Calculated properties

At the PET-MAD, on structures that it relaxed and DFT didn't level, a (01-12) slab of WMn3O6 (space group R-3) (remark: on (01−12), O next to Mn, H to O) shows a machine-learned force field (MLFF) energy of side-by-side H2O dissociation products at MLFF-optimized geometries of -1.62 eV.
According to r2SCAN, Au2KP (space group I-42d) (ε_biax = +0.75% in the (001) plane) (remark: doubtful) has an electron effective mass m* of 0.20 m₀.
At the r2SCAN+rVV10 level, C10H6CdN12 (space group I41/amd) shows a calculated lowest direct bandgap of 3.54 eV.
At the PBEsol level, GaCo2Ir2Cr2Si (space group P-4m2) shows a density ρ of 11.81 g/cm3, an average nearest-neighbor distance of 2.503 Å, a lattice parameter along the a axis of 4.097 Å, a lattice constant c of 5.901 Å and an average nearest-neighbor distance at the 8-coordinate Cr site of 2.525 Å.
According to r2SCAN, ordered Hf0.5Zr0.5PdCuGa (space group P-4m2) has a Fermi-level density of states of 0.33 per eV per atom.
According to r2SCAN, Ca2RuInN (space group P4/mmm) has a shear modulus of 48.9 GPa, an E of 123 GPa, a lateral contraction ratio ν of 0.26, a density ρ of 5.27 g/cm3, a bulk modulus under hydrostatic loading of 72.8 GPa and an elastic anisotropy index Aᵁ of 3.3.
According to r2SCAN+rVV10, RbPbLaCl6 (space group P-31c) has a splitting of the top two valence bands of 0.00 eV.
At the PBEsol level, Ru3NbTaZr (space group P4mm) shows a lowest Γ-point phonon frequency excluding acoustic modes (imaginary reported as negative) of 71.79 cm-1.